{"compound": "Zr3TiSe8", "space_group": "P-43m", "method": "LAK", "unit cell volume [Å³]": 293.5, "number of formula units Z": 1}